Simulation summary

- Ni3B/Ge(110) Schottky junction: r²SCAN interfacial energy σ 0.72 J/m²